With r2SCAN, we obtain for Mg3Mn2Ga7 (C2/c, No. 15) a formation energy of -0.1 eV/atom.